Calculated properties

[r2SCAN] ZrNiRhZn [I4̄m2]: electrons per atom (filled shells, Zr 4d) = 3.2, band centre from the Fermi level (filled shells, Zr 4d) = -2.86 eV, electrons per atom (filled shells, Ni 3d) = 8.9, band centre from the Fermi level (filled shells, Ni 3d) = -2.08 eV, electrons per atom (filled shells, Rh 4d) = 8.5, band centre from the Fermi level (filled shells, Rh 4d) = -2.89 eV
[r2SCAN] Mg14GaSb [Amm2]: electrons per atom (filled shells, Sb 5p) = 4.4, band centre from the Fermi level (filled shells, Sb 5p) = -3.50 eV
[r2SCAN] TiW₂Si₆ [C222]: electrons per atom (filled shells, Ti 3d) = 3.3, band centre from the Fermi level (filled shells, Ti 3d) = -2.38 eV, electrons per atom (filled shells, W 5d) = 5.4, band centre from the Fermi level (filled shells, W 5d) = -3.50 eV, electrons per atom (filled shells, Si 3p) = 2.7, band centre from the Fermi level (filled shells, Si 3p) = -5.09 eV
[r2SCAN+rVV10] RbMn3Sb5 [P6/mmm]: electrons per atom (filled shells, Sb 5p) = 3.5, band centre from the Fermi level (filled shells, Sb 5p) = -3.13 eV
[r2SCAN+U] Ac2ZnFeO6 [C2/m]: electrons per atom (filled shells, Zn 3d) = 9.8, band centre from the Fermi level (filled shells, Zn 3d) = -5.63 eV, electrons per atom (filled shells, Fe 3d) = 5.6, band centre from the Fermi level (filled shells, Fe 3d) = -6.14 eV, electrons per atom (filled shells, Ac 6d) = 1.1, band centre from the Fermi level (filled shells, Ac 6d) = -3.44 eV
[r2SCAN] CaY₂Mg₉ [R3̄m]: electrons per atom (filled shells, Y 4d) = 2.5, band centre from the Fermi level (filled shells, Y 4d) = -1.05 eV
[r2SCAN+rVV10] CePdI₆ [P3̄1m]: electrons per atom (filled shells, Ce 5d) = 2.2, electrons per atom (filled shells, Ce 4f) = 1.1, band centre from the valence band top (filled shells, Ce 4f) = -0.95 eV, electrons per atom (filled shells, Pd 4d) = 9.0, band centre from the valence band top (filled shells, Pd 4d) = -2.83 eV, electrons per atom (filled shells, I 5p) = 5.1
[r2SCAN+rVV10] CsRbPdI₄ [Pmmm]: electrons per atom (filled shells, I 5p) = 5.4, band centre from the valence band top (filled shells, I 5p) = -1.54 eV
[r2SCAN] Cu₃Te₂ [P4̄2₁m]: electrons per atom (filled shells, Cu 3d) = 9.8, band centre from the Fermi level (filled shells, Cu 3d) = -2.81 eV, electrons per atom (filled shells, Te 5s) = 1.8, band centre from the Fermi level (filled shells, Te 5s) = -11.88 eV, electrons per atom (filled shells, Te 5p) = 4.7, band centre from the Fermi level (filled shells, Te 5p) = -3.56 eV
[r2SCAN+rVV10] C₁₀H₇BrN₂O₂ [P1̄]: electrons per atom (filled shells, C 2p) = 2.6, band centre from the valence band top (filled shells, C 2p) = -5.72 eV, electrons per atom (filled shells, H 1s) = 0.7, band centre from the valence band top (filled shells, H 1s) = -7.00 eV, electrons per atom (filled shells, O 2p) = 4.4, band centre from the valence band top (filled shells, O 2p) = -5.11 eV
[r2SCAN] Nb₄Ir₅Al [P4/mmm]: electrons per atom (filled shells, Nb 4d) = 4.1, band centre from the Fermi level (filled shells, Nb 4d) = -2.74 eV, electrons per atom (filled shells, Ir 5d) = 7.9, band centre from the Fermi level (filled shells, Ir 5d) = -3.27 eV, electrons per atom (filled shells, Al 3p) = 2.2, band centre from the Fermi level (filled shells, Al 3p) = -4.79 eV
[r2SCAN] La₂Cu₂O₂TeSe [P4mm]: electrons per atom (filled shells, Se 4p) = 4.8, band centre from the valence band top (filled shells, Se 4p) = -3.83 eV
[r2SCAN] Nb₃GaN [Cmcm]: electrons per atom (filled shells, N 2p) = 4.0, band centre from the Fermi level (filled shells, N 2p) = -6.08 eV
[r2SCAN] CaZn₆Ga₆ [Immm]: electrons per atom (filled shells, Zn 3d) = 10, band centre from the Fermi level (filled shells, Zn 3d) = -8.11 eV, electrons per atom (filled shells, Ga 4s) = 1.5, band centre from the Fermi level (filled shells, Ga 4s) = -6.19 eV, electrons per atom (filled shells, Ga 4p) = 2.7, band centre from the Fermi level (filled shells, Ga 4p) = -3.96 eV
[r2SCAN] Sr₃Mg₂Ag₄ [C2/m]: electrons per atom (filled shells, Ag 4d) = 9.9, band centre from the Fermi level (filled shells, Ag 4d) = -5.09 eV
[r2SCAN+U] TlIn₂PuI₆ [R3]: electrons per atom (filled shells, Tl 6s) = 2.0, band centre from the valence band top (filled shells, Tl 6s) = -4.61 eV, electrons per atom (filled shells, Tl 6p) = 0.9, electrons per atom (filled shells, In 5s) = 2.0, band centre from the valence band top (filled shells, In 5s) = -2.73 eV, electrons per atom (filled shells, In 5p) = 0.9
[r2SCAN] Sc₂Ru₆BC [Fm3̄m]: electrons per atom (filled shells, Sc 3d) = 1.7, band centre from the Fermi level (filled shells, Sc 3d) = -1.86 eV, electrons per atom (filled shells, Ru 4d) = 7.2, band centre from the Fermi level (filled shells, Ru 4d) = -2.23 eV, electrons per atom (filled shells, B 2p) = 2.5, band centre from the Fermi level (filled shells, B 2p) = -3.94 eV
[r2SCAN] Y₃AuGa₃ [C2/m]: electrons per atom (filled shells, Y 4d) = 1.9, band centre from the Fermi level (filled shells, Y 4d) = -1.98 eV, electrons per atom (filled shells, Au 5d) = 9.5, band centre from the Fermi level (filled shells, Au 5d) = -5.20 eV, electrons per atom (filled shells, Ga 4s) = 1.1, band centre from the Fermi level (filled shells, Ga 4s) = -6.42 eV
[r2SCAN+U] Ce₂PuO₄Te [P4/mmm]: electrons per atom (filled shells, Pu 5f) = 4.8, band centre from the Fermi level (filled shells, Pu 5f) = -2.57 eV, electrons per atom (filled shells, O 2p) = 4.7, band centre from the Fermi level (filled shells, O 2p) = -4.22 eV, electrons per atom (filled shells, Te 5s) = 1.7, band centre from the Fermi level (filled shells, Te 5s) = -10.86 eV
[r2SCAN+rVV10] Pa₂N₃Cl [C2/m]: electrons per atom (filled shells, Pa 6d) = 1.9, band centre from the valence band top (filled shells, Pa 6d) = -3.21 eV, electrons per atom (filled shells, Pa 5f) = 1.6, band centre from the valence band top (filled shells, Pa 5f) = -1.38 eV, electrons per atom (filled shells, N 2p) = 3.7, band centre from the valence band top (filled shells, N 2p) = -1.91 eV
[r2SCAN+rVV10] BaSrMgAsP [Cmc2₁]: electrons per atom (filled shells, Ba 5p) = 6.0, band centre from the valence band top (filled shells, Ba 5p) = -13.00 eV, electrons per atom (filled shells, As 4s) = 1.8, band centre from the valence band top (filled shells, As 4s) = -9.27 eV, electrons per atom (filled shells, As 4p) = 5.0, band centre from the valence band top (filled shells, As 4p) = -1.26 eV
[r2SCAN] GdCu₂ScO₂Se₂ [P4mm]: electrons per atom (filled shells, Sc 3d) = 1.2, band centre from the valence band top (filled shells, Sc 3d) = -4.62 eV, electrons per atom (filled shells, O 2p) = 4.9, band centre from the valence band top (filled shells, O 2p) = -4.52 eV, electrons per atom (filled shells, Se 4p) = 4.9, band centre from the valence band top (filled shells, Se 4p) = -3.67 eV
[r2SCAN+U] CoInF5 [C2/c]: electrons per atom (filled shells, F 2p) = 5.6, band centre from the valence band top (filled shells, F 2p) = -3.88 eV
[r2SCAN] ZrPtAl₂ [Cmcm]: electrons per atom (filled shells, Zr 4d) = 3.0, band centre from the Fermi level (filled shells, Zr 4d) = -2.54 eV, electrons per atom (filled shells, Pt 5d) = 9.0, band centre from the Fermi level (filled shells, Pt 5d) = -4.67 eV, electrons per atom (filled shells, Al 3p) = 2.3, band centre from the Fermi level (filled shells, Al 3p) = -3.77 eV
[r2SCAN] Ti₄C₂BiS [P6̄m2]: electrons per atom (filled shells, Ti 3d) = 2.8, band centre from the Fermi level (filled shells, Ti 3d) = -2.85 eV, electrons per atom (filled shells, C 2p) = 3.4, band centre from the Fermi level (filled shells, C 2p) = -3.68 eV, electrons per atom (filled shells, Bi 6s) = 1.8, band centre from the Fermi level (filled shells, Bi 6s) = -11.96 eV
[r2SCAN] BaRh₄S₈ [C2/m]: electrons per atom (filled shells, Ba 5p) = 6.0, band centre from the valence band top (filled shells, Ba 5p) = -13.08 eV, electrons per atom (filled shells, Rh 4d) = 7.8, band centre from the valence band top (filled shells, Rh 4d) = -2.79 eV, electrons per atom (filled shells, S 3p) = 4.5, band centre from the valence band top (filled shells, S 3p) = -3.55 eV
[r2SCAN+rVV10] BiPoI [P3m1]: electrons per atom (filled shells, Bi 6s) = 2.0, band centre from the valence band top (filled shells, Bi 6s) = -10.56 eV, electrons per atom (filled shells, Bi 6p) = 2.6, electrons per atom (filled shells, Po 6p) = 4.1, band centre from the valence band top (filled shells, Po 6p) = -2.02 eV, electrons per atom (filled shells, I 5p) = 5.3
[r2SCAN] Ti₂N₂S [P6₃/mmc]: electrons per atom (filled shells, Ti 3d) = 2.2, band centre from the Fermi level (filled shells, Ti 3d) = -3.98 eV, electrons per atom (filled shells, N 2p) = 4.1, band centre from the Fermi level (filled shells, N 2p) = -4.05 eV, electrons per atom (filled shells, S 3p) = 4.7, band centre from the Fermi level (filled shells, S 3p) = -3.45 eV
[r2SCAN] YAgOS [Pcca]: electrons per atom (filled shells, Ag 4d) = 9.8, band centre from the valence band top (filled shells, Ag 4d) = -3.68 eV, electrons per atom (filled shells, Y 4d) = 1.3, band centre from the valence band top (filled shells, Y 4d) = -3.11 eV, electrons per atom (filled shells, O 2p) = 4.9, band centre from the valence band top (filled shells, O 2p) = -2.75 eV
[r2SCAN] Zr₆PtO [P1̄]: electrons per atom (filled shells, Zr 4d) = 3.0, band centre from the Fermi level (filled shells, Zr 4d) = -1.80 eV, electrons per atom (filled shells, Pt 5d) = 8.8, band centre from the Fermi level (filled shells, Pt 5d) = -4.16 eV, electrons per atom (filled shells, O 2p) = 4.8, band centre from the Fermi level (filled shells, O 2p) = -7.19 eV
[r2SCAN+rVV10] C₁₇H₁₃CoN₂Se₂ [P1̄]: electrons per atom (filled shells, C 2p) = 2.7, band centre from the valence band top (filled shells, C 2p) = -5.76 eV, electrons per atom (filled shells, Se 4p) = 4.1, band centre from the valence band top (filled shells, Se 4p) = -2.93 eV
[r2SCAN] Ca₂RuZnN [P4/mmm]: electrons per atom (filled shells, Ru 4d) = 7.3, band centre from the Fermi level (filled shells, Ru 4d) = -2.03 eV, electrons per atom (filled shells, Zn 3d) = 10, band centre from the Fermi level (filled shells, Zn 3d) = -7.27 eV, electrons per atom (filled shells, N 2p) = 4.3, band centre from the Fermi level (filled shells, N 2p) = -4.48 eV